Calculated properties

When Mo₂Ti₃AlN₃ [P4/mmm] is calculated with r2SCAN meta-GGA, the volume per atom is 11.6 Å3/atom.